compound; space group; method; average volume per atom [A^3/atom]
Sc4PdCu3; P4/mmm; r²SCAN; 17.2